Calculated properties

r2SCAN predicts that In₇Sn₅Bi in Cm has a ΔE_hull of 84 meV per atom, a cohesion energy of 2.65 eV atom⁻¹, an electronic DOS g(EF) of 0.43 per eV per atom, a γ_bare of 13.3 mJ/(mol K²), a ρ of 7.28 g/cc and a formation energy with SOC of 0.071 eV atom⁻¹.
PBEsol+DMFT predicts that La₂PdPtPAsO₂ in Pmm2 has a Sommerfeld parameter γ of 6.152 mJ/(mol K²).